DFT results

| Formula | Space group | Case | Theory | Lattice thermal conductivity along the a axis [W/m·K] | b-axis lattice thermal conductivity [W/m·K] | κL along c [W/m·K] |
|---|---|---|---|---|---|---|
| Be2SiO4 | R-3 | at 300 K | DFT-r2SCAN | 50 | 50 | 81 |
| InGaWO₆ | P3̄1c | absolute temperature 600 K | DFT-r2SCAN | 3.5 | 3.5 | 3.1 |